Computed values

Lu3BC3 (Cmcm, No. 63) / r2SCAN with spin–orbit coupling (remark: The undoped crystal's own electrons and holes change the coefficient by 10 μV/K or more up to 10²¹ per cm³ at 300 K, up to 10²¹ at 600 K and up to 10²¹ at 900 K, and the second set's often at heavier doping and lower temperature too. Those values, of which some even have their sign reversed, hang on the overlap, and on giving electrons and holes the same relaxation time. r2SCAN can close a real gap) / undoped Seebeck coefficient with scattering by density of states (900 K): 13 μV/K
ZnBeS2 (R3m) / r2SCAN meta-GGA / density: 3.38 g/cm³ / energy above competing phases: 50 meV/atom / cohesive energy: 3.83 eV/atom
zinc oxide (ZnO) (P63mc, No. 186), (21-30) slab, top layer ZnO (out of Zn3O3), then Zn2O2 (out of Zn3O3) and Zn2O2 / r2SCAN meta-GGA / outer atoms move out from slab middle (Zn): -0.31 Å / outer atoms move out from slab middle (O): -0.01 Å
CuSiAsS (R3m, No. 160), conduction electrons / r2SCAN with spin–orbit coupling (remark: The undoped crystal's own electrons and holes change the coefficient by 10 μV/K or more up to 10¹⁹ per cm³ at 600 K and up to 10¹⁹ at 900 K, and the second set's often at heavier doping and lower temperature too. Those values hang on the gap, and on giving electrons and holes the same relaxation time. r2SCAN usually makes a gap too narrow. HSE06 gives these bands a gap of 0.99 eV) / highest power factor over relaxation time (with a coefficient of at least 100 microvolt per K, 300 K): 13 ×10¹⁰ W/(m K² s) / highest power factor over relaxation time (with a coefficient of at least 100 microvolt per K, 600 K): 53 ×10¹⁰ W/(m K² s)